Ru8Si7As (space group Pm-3m) was studied in r²SCAN, where its unit cell volume (Z = 1) equals 201.9 Å³.

NiFe3O6 (space group Cmmm) was studied in PET-OMat-S (machine-learned potential), where its unit cell volume equals 215.9 Å³ and its number of atoms in the cell equals 20.

Within r²SCAN, CaGa2O4 (space group P21/c) is found to have a unit cell volume of 729.7 Å³ and a number of atoms in the cell of 56.

Within r²SCAN, Bi₂CaO₆Zr (space group R3, No. 146) is found to have a unit cell volume (hexagonal axes, Z = 3) of 453.5 Å³.

Tb₃Al₆C₆H₂ (space group R3̄m, No. 166) was studied in r²SCAN, where its unit cell volume (hexagonal axes) equals 630.4 Å³ and its number of formula units Z equals 3.

Within LDA, InNi₂ (space group Fd3̄m, No. 227) is found to have a unit cell volume (Z = 8) of 312.4 Å³.

Within r2SCAN+D3(BJ), CH₆N₃O₄Re (space group P1̄, No. 2) is found to have a unit cell volume (30 atoms) of 297.2 Å³.

Within r2SCAN+SOC, HgGa2PbBr4 (space group C2/m) is found to have a unit cell volume (16 atoms) of 494.4 Å³.

Within MACE-MPA-0 (machine-learned potential), CaSeTe₃Zn₃ (space group R3m, No. 160) is found to have a unit cell volume (hexagonal axes) of 754.4 Å³ and a number of formula units Z of 3.

Within HSE12s, L12 MnNi3 (space group Pm-3m) is found to have a unit cell volume of 48.22 Å³, a number of formula units Z of 1 and a volume per atom of 12.06 Å³.

ordered Cd₀.₂Hg₀.₄Zn₀.₄Se (space group R3m, No. 160) was studied in Stillinger-Weber (force field), where its unit cell volume (hexagonal axes, 30 atoms) equals 771.4 Å³.

CaPd2As2 (space group I4/mmm) was studied in rSCAN, where its unit cell volume equals 189.2 Å³ and its number of formula units Z equals 2.

AlLiP₂ (space group C222₁, No. 20) was studied in r2SCANh, where its unit cell volume (Z = 4) equals 284.5 Å³.

Ni₃TiZn₂ (space group P3̄m1, No. 164) was studied in r²SCAN, where its unit cell volume (Z = 2) equals 144.6 Å³.

Within GGA-PBEsol, GePd₃Sr₂ (space group R3̄m, No. 166) is found to have a unit cell volume (hexagonal axes) of 354.7 Å³ and a number of atoms in the cell of 18.

Pt₃Rh₃Ti₂ (space group R3̄m, No. 166) was studied in PET-OMat-S (machine-learned potential), where its unit cell volume (hexagonal axes) equals 353.5 Å³ and its number of atoms in the cell equals 24.